{"formula": "Cu6PbWTe8", "sg": "No. 216", "xc": "DFT-r2SCAN", "unit cell volume (Z = 4) [Å³]": 1772, "volume per atom [Å³]": 27.68}
{"formula": "magnetite (Fe3O4)", "sg": "Fd-3m", "xc": "DFT-PBEsol", "remark": "doubtful", "volume of the unit cell [Å³]": 520.9, "number of formula units Z": 8, "volume per atom [Å³]": 9.302}
{"formula": "tetragonal calcium titanium oxide", "xc": "DFT-PBEsol", "unit-cell volume (Z = 4) [Å³]": 221.8, "volume per atom [Å³]": 11.09}
{"formula": "KTlAl2As4S10", "sg": "No. 1", "xc": "DFT-r2SCAN", "cell volume V [Å³]": 463.0, "number of formula units Z": 1, "volume per atom [Å³]": 25.72}
{"formula": "AgBi", "sg": "P63/mmc", "xc": "PET-MAD-S 1.6 (machine-learned potential)", "cell volume (4 atoms) [Å³]": 102.2}
{"formula": "CoTi2S4", "sg": "No. 12", "xc": "DFT-r2SCAN", "cell volume [Å³]": 217.7, "number of atoms in the cell": 14}
{"formula": "Li2TlCl3", "sg": "No. 71", "xc": "BEEF-vdW", "unit-cell volume (Z = 2) [Å³]": 282.9, "volume per atom [Å³]": 23.57}
{"formula": "defect chalcopyrite HgGa2Se4", "sg": "I-4", "xc": "PET-OMat-S (machine-learned potential)", "conventional cell volume [Å³]": 381.1, "number of formula units Z": 2}
{"formula": "InGaAl2N4", "sg": "No. 115", "xc": "AM05", "cell volume V [Å³]": 95.39, "number of formula units Z": 1}
{"formula": "ZrRuNiIn", "sg": "F-43m", "xc": "MACE-MPA-0 (machine-learned potential)", "conventional cell volume (Z = 4) [Å³]": 265.6, "volume per atom [Å³]": 16.60}
{"formula": "diamond cubic silicon", "sg": "No. 227", "xc": "WC", "conventional cell volume (8 atoms) [Å³]": 162.2}
{"formula": "LuGa", "sg": "No. 63", "xc": "DFT-r2SCAN", "volume of the unit cell [Å³]": 175.8, "number of formula units Z": 4}
{"formula": "Hf2Ta2Al3", "sg": "No. 191", "xc": "mBEEF", "cell volume V (Z = 1) [Å³]": 120.3}
{"formula": "Ca2MgS3", "sg": "Immm", "xc": "DFT-r2SCAN", "volume of the conventional unit cell (Z = 2) [Å³]": 255.7}
{"formula": "NaGa(SO4)2", "sg": "No. 12", "xc": "DFT-r2SCAN", "cell volume V (24 atoms) [Å³]": 286.1, "volume per atom [Å³]": 11.92}
{"formula": "Ca2ReO4", "sg": "No. 139", "xc": "DFT-r2SCAN", "unit-cell volume [Å³]": 181.0, "number of atoms in the cell": 14, "volume per atom [Å³]": 12.93}
{"formula": "Mn2SnS4", "sg": "No. 65", "xc": "DFT-PBEsol", "unit cell volume (Z = 2) [Å³]": 262.8, "volume per atom [Å³]": 18.77}
{"formula": "Mg2AsH", "sg": "No. 166", "xc": "TM", "conventional cell volume (hexagonal axes) [Å³]": 258.0, "number of formula units Z": 3}
{"formula": "InGa2AlO6", "sg": "No. 33", "xc": "DFT-HSE06", "conventional cell volume (40 atoms) [Å³]": 426.0, "volume per atom [Å³]": 10.65}
{"formula": "Li2TeF6", "sg": "No. 149", "xc": "DFT (LDA)", "volume of the unit cell [Å³]": 101.2, "number of formula units Z": 1, "volume per atom [Å³]": 11.24}
{"formula": "Sr2PoS", "sg": "No. 123", "xc": "rev-vdW-DF2", "cell volume [Å³]": 137.2, "number of formula units Z": 1}
{"formula": "Ca2FeSnO6", "sg": "No. 123", "xc": "DFT-PBEsol", "unit cell volume (Z = 1) [Å³]": 118.1}
{"formula": "TaPd", "sg": "P4/nmm", "xc": "SCAN", "volume of the unit cell (Z = 2) [Å³]": 64.53}
{"formula": "Ti2Ir", "sg": "No. 140", "xc": "r2SCAN+SOC", "unit cell volume (12 atoms) [Å³]": 203.1}